First-principles data

According to r2SCAN meta-GGA, Hf₂Ti₄Ge₃N₃ (C2/c) has a volume of the unit cell (48 atoms) of 649.0 Å³ and a volume per atom of 13.52 Å³.

At the rev-vdW-DF2 level, AlSc₂GaN₄ (P2/m) shows a unit-cell volume of 81.86 Å³ and a number of atoms in the cell of 8.